First-principles data

FeCoCuGe2 (iron cobalt copper germanide) [Pmma] by r2SCAN meta-GGA → hull distance 83 meV/atom, cohesive energy (E_coh) 4.22 eV per atom, electronic density of states at the Fermi level N(EF) 0.27 per eV per atom, γ_band 3.20 mJ/(mol K²), ρ 8.17 g/cc
MnNiRh6 intermetallic [P4/mmm] by r2SCAN meta-GGA → hull distance 36 meV/atom, cohesive energy (E_coh) 5.15 eV per atom, electronic density of states at the Fermi level N(EF) 1.20 per eV per atom, γ_band 22.56 mJ/(mol K²), ρ 11.33 g/cc
2H-Ce2Ni7 by r2SCAN meta-GGA → hull distance 0.0 meV/atom, cohesive energy (E_coh) 4.82 eV per atom, electronic density of states at the Fermi level N(EF) 1.12 per eV per atom, γ_band 23.67 mJ/(mol K²), ρ 9.16 g/cc
Sc4Ir7Ge6 (scandium iridium germanide) [Im-3m] by r2SCAN meta-GGA → hull distance 0.0 meV/atom, cohesive energy (E_coh) 6.18 eV per atom, electronic density of states at the Fermi level N(EF) 0.38 per eV per atom, γ_band 15.3 mJ/(mol K²), ρ 12.05 g/cc, formation energy with SOC -0.911 eV per atom
SrPtZn2Sn intermetallic [Imm2] by r2SCAN meta-GGA → hull distance 79 meV/atom, cohesive energy (E_coh) 3.30 eV per atom, electronic density of states at the Fermi level N(EF) 0.48 per eV per atom, γ_band 5.70 mJ/(mol K²), ρ 8.09 g/cc, formation energy with SOC -0.553 eV per atom
Y6Ni2Pt [Immm] by r2SCAN meta-GGA → hull distance 35 meV/atom, cohesive energy (E_coh) 4.88 eV per atom, electronic density of states at the Fermi level N(EF) 0.73 per eV per atom, γ_band 15.57 mJ/(mol K²), ρ 6.52 g/cc, formation energy with SOC -0.469 eV per atom
Y2NiC4 (yttrium nickel carbide) [Ibam] by r2SCAN meta-GGA → hull distance 53 meV/atom, cohesive energy (E_coh) 6.57 eV per atom, electronic density of states at the Fermi level N(EF) 0.20 per eV per atom, γ_band 3.29 mJ/(mol K²), ρ 5.20 g/cc
MnAu4 intermetallic [I4/mmm] by r2SCAN meta-GGA → hull distance 54 meV/atom, cohesive energy (E_coh) 3.53 eV per atom, electronic density of states at the Fermi level N(EF) 0.33 per eV per atom, γ_band 3.85 mJ/(mol K²), ρ 16.34 g/cc, formation energy with SOC -0.148 eV per atom; vs experiment: MnAu4 (ordered tetragonal, I4/m): density 16.7 g/cm³
Sc6Zn5Al intermetallic [Cmmm] by r2SCAN meta-GGA → hull distance 1 meV/atom, cohesive energy (E_coh) 3.35 eV per atom, electronic density of states at the Fermi level N(EF) 0.74 per eV per atom, γ_band 21.0 mJ/(mol K²), ρ 4.63 g/cc
La2NiPdC (lanthanum nickel palladium carbide) [P4/mmm] by r2SCAN meta-GGA → hull distance 37 meV/atom, cohesive energy (E_coh) 5.34 eV per atom, electronic density of states at the Fermi level N(EF) 0.44 per eV per atom, γ_band 5.15 mJ/(mol K²), ρ 7.36 g/cc
La15Ni8O32 [Cm] by r2SCAN+U → hull distance 24 meV/atom, electronic density of states at the Fermi level N(EF) 0.08 per eV per atom, γ_band 10.4 mJ/(mol K²), ρ 6.84 g/cc
PtAu intermetallic [R-3m] by r2SCAN meta-GGA → hull distance 24 meV/atom, cohesive energy (E_coh) 4.53 eV per atom, electronic density of states at the Fermi level N(EF) 0.47 per eV per atom, γ_band 2.22 mJ/(mol K²), ρ 19.96 g/cc, formation energy with SOC 0.018 eV per atom